DFT results

Compound	Symmetry	System	Functional	Remark	Result
triclinic Mo$_3$Ca$_2$O$_8$	P$\bar{1}$, #2	-	r2SCAN+U	-	K/μ 2.57; longitudinal wave velocity 6.33 km s⁻¹; transverse sound velocity 3.20 km s⁻¹; mean sound speed 3.59 km s⁻¹; Debye temperature 450 K; κ$_{min}$ 1.3 W m-1 K-1
monoclinic AuCu$_5$	Cm, #8	-	r2SCAN	-	bulk elastic modulus 158 GPa
tetragonal BeAs$_2$	I4$_1$22, #98	-	r2SCAN+rVV10	-	rigidity modulus 46 GPa; elastic modulus 111 GPa
β-trisilicon tetranitride	-	vacancy-O pair (V$_{\mathrm{Si}}$–O$_{\mathrm{i}}$)	HSE06	v_Si–O_i(-1) can rearrange into a lower defect; v_Si–O_i can rearrange into a lower defect; v_Si can rearrange into a lower defect	binding energy E$_b$ (positive means attraction) for V$_{\mathrm{Si}}$′ + O$_{\mathrm{i}}^{×}$ → (V$_{\mathrm{Si}}$–O$_{\mathrm{i}}$)′ 2.36 eV
orthorhombic RuMgO$_4$	Pnc2, #30	(001) biaxial strain, ε = +1.6%	r2SCAN	-	lowest optical phonon frequency at Γ (imaginary shown as negative) 153.3 cm-1
rhombohedral K$_2$CaS$_2$O$_8$	R$\bar{3}$m, #166	-	r2SCAN	-	formation energy relative to the convex hull 4 meV per atom; cohesion energy 4.70 eV per atom; crystal density 3.01 g cm⁻³
tetragonal bismuth copper oxytelluride	P4/nmm, #129	CB electrons	r2SCAN + SOC	The undoped crystal's own electrons and holes change the coefficient by 10 μV/K or more up to 10²⁰ per cm³ at 300 K, up to 10²⁰ at 600 K and up to 10²¹ at 900 K, and the second set's often at heavier doping and lower temperature too. Those values, of which some even have their sign reversed, hang on the overlap, and on giving electrons and holes the same relaxation time. r2SCAN can close a real gap. HSE06 gives these bands a gap of 0.20 eV	(PF/τ)_max (600 K, abs(S) ≥ 100 μV/K) 32 ×10¹⁰ W/(m K² s); (PF/τ)_max (900 K, abs(S) ≥ 100 μV/K) 49 ×10¹⁰ W/(m K² s)
Ba2AuN	R-3m	on the lattice of Sr2AuN	HSE06	-	computed minimum direct band gap 0.925 eV
tetragonal Al$_4$SrSb$_2$O$_{12}$	I4/m, #87	-	r2SCAN	-	electron effective mass in the ab plane 0.47 m_0; m$_e$* along c 0.42 m_0
hexagonal zinc monoxide	P6$_3$mc, #186	Li-for-Zn substitution (LiZn), Wyckoff position 2a at (0, 0, 0), chemical potentials most favourable to the defect	r2SCAN with HSE06 band edges	further charges may be stable	defect formation energy ΔH$_D$,q (q = -1, E$_F$ = E$_V$) 2.03 eV
K2InBiCl6	R3	-	LDA	doubtful: it includes the strain energy of another functional's geometry	enthalpy of formation -1.48 eV per atom
tetragonal BiCo$_2$Ho$_5$	I4/mcm, #140	-	r2SCAN	-	magnitude of the Co spin magnetic moment with spin-orbit coupling, excluding 4f moments 1.04 μ_B
rhombohedral Ga$_2$CuSr	R$\bar{3}$m, #166	-	r2SCAN	-	computed band gap E$_g$ 0.00 eV
Y4Sc3	R-3	-	r2SCAN	-	minimum yttrium–scandium bond distance d$_{min}$ 3.28 Å; shortest Y–Y distance 3.39 Å
Ca-terminated orthorhombic perovskite-structured CaZrO$_3$(010)–K(110) interface	-	-	r2SCAN+rVV10	this method failed a lab check: a work of adhesion's change between two substrates	ideal work of separation (W$_{sep}$) 0.37 J/m^2; work of adhesion (limited to the metal's work of cohesion) 0.26 J/m^2; contact angle 0 degrees
tetragonal RhMgSrGe$_2$	I$\bar{4}$m2, #119	-	r2SCAN	-	electric field gradient asymmetry η at the rhodium nucleus 0.00; V$_{zz}$(Ge) 7.51 ×10²¹ V/m²; electric field gradient asymmetry η at the germanium nucleus 0.70; unsigned quadrupole coupling constant (QCC) of Ge 35.6 MHz; highest nuclear quadrupole resonance frequency of germanium 5.69 MHz